DFT results

## SrMgOTe (P6₃mc, no. 186)
HSE06 results
frequency of the lowest Γ-point optical mode (negative values denote imaginary frequencies): 50.07 cm-1

## Ba₂Pd₂Al (C2/c, no. 15)
r2SCAN results
enthalpy of formation: -0.61 eV per atom

## Y₈NSe₃S₄ (R-3m, no. 166)
r2SCAN results
first-neighbor distance r(Y–N): 2.52 Å
first-neighbor distance r(Y–S): 2.70 Å
first-neighbor distance r(Y–Se): 2.85 Å

## ordered Hg₀.₅Zn₀.₅S₀.₅Se₀.₅ (Cm, no. 8)
PET-OMat-S (machine-learned potential) results
enthalpy of formation: -0.43 eV per atom

## Sc₂AgCu₂ (I4/mmm, no. 139)
r2SCAN+rVV10 results
enthalpy of formation: -0.24 eV per atom

## Ga₄GeS₇ (Pc, no. 7)
r2SCAN results
remark: signs depend on the cell's orientation
electro-optic coefficient r33: 3.54 pm/V
electro-optic coefficient r51: 2.01 pm/V
electro-optic coefficient r42: 0.69 pm/V
electro-optic coefficient r13: 0.53 pm/V
electro-optic coefficient r31: 0.35 pm/V
electro-optic coefficient r23: 0.18 pm/V

## Li₅NCl₂ (R-3m, no. 166)
r2SCAN results
u_rms of Li along c at 298 K: 0.142 Å
root-mean-square displacement of lithium perpendicular to the c axis at 298 K: 0.133 Å
u_rms of N along c at 298 K: 0.096 Å
root-mean-square displacement of nitrogen perpendicular to the c axis at 298 K: 0.087 Å
u_rms of Cl along c at 298 K: 0.121 Å
root-mean-square displacement of chlorine perpendicular to the c axis at 298 K: 0.111 Å

## N2H9InP2O8 (Fdd2)
r2SCAN results
E(VB) − E(VB−1): 0.00 eV

## Ba₂In₂O₅ (Pmm2, no. 25)
r2SCAN results
principal EFG component Vzz at the Ba site: -8.31 ×10²¹ V/m²
η of the EFG at Ba: 0.30
absolute value of eQV_zz/h at the barium nucleus: 47.4 MHz
highest ν_NQR(Ba): 24.1 MHz

## La₈IrIn₂ (C2/m, no. 12)
r2SCAN results
intraband plasma frequency: 2.30 eV
r.m.s. Fermi speed: 2.61 ×10⁵ m/s
ρλ: 25.9 ×10⁻¹⁶ Ω m²
minimum unscreened plasma frequency: 1.82 eV
maximum plasma frequency: 2.75 eV
ρλ product along the best axis: 19.0 ×10⁻¹⁶ Ω m²

## Co14NiGe (Amm2)
r2SCAN results
closest Co–Co contact distance: 2.42 Å
first-neighbor distance r(Co–Ni): 2.46 Å
first-neighbor distance r(Ni–Ge): 2.48 Å

## Cu₂MnSb (P4/mmm, no. 123)
r2SCAN results
first-neighbor distance r(Cu–Mn): 2.78 Å
first-neighbor distance r(Cu–Sb): 2.78 Å

## PdAl₈Si₇O₂₈ (P1, no. 1)
r2SCAN results
compression modulus: 130 GPa

## MgNiCu₁₄ (Amm2, no. 38)
r2SCAN results
N(EF): 0.28 per eV per atom

## LaIrSe₃ (Pnma, no. 62)
HSE06 results
calculated band gap: 1.02 eV

## C₇H₄N₂O₂Se (P2₁, no. 4)
r2SCAN+rVV10 results
E(VB) − E(VB−1): 0.04 eV